Computed values

With r²SCAN+rVV10 with HSE06 band edges, we obtain for a WP₂(010) (Cmc2₁) contact to K₃AuO(110) (Pm3̄m) (remark: this method failed a lab check: a barrier's change between two metals on one substrate) an electron injection barrier of 0.92 eV and a hole injection barrier of 0.49 eV.
With r²SCAN+rVV10 with HSE06 band edges, we obtain for a ZrN(100) (Fm3̄m) contact to Mg₂NF(001) (I4₁/amd) (remark: this method failed a lab check: a barrier's change between two metals on one substrate) an electron injection barrier of 0.58 eV and a hole injection barrier of 3.10 eV.
Calculations on the amorphous Si₀.₇B₀.₃O₁.₈₅/GaN heterojunction with r²SCAN with hybrid band edges (remark: a learned potential made the glass; this method failed a lab check: barrier for electrons) yield an electron tunneling barrier of 4.29 eV.
With r²SCAN with HSE06 band edges, we obtain for diamond(111) contacted by YCu₅ (remark: this method failed its lab check) an electron injection barrier of 3.99 eV and a hole injection barrier of 1.31 eV.